DFT results

Ru3AsP (#164), superlattice, 2/2 stacking / DFT-PBEsol / V/N 14.3 Å^3/atom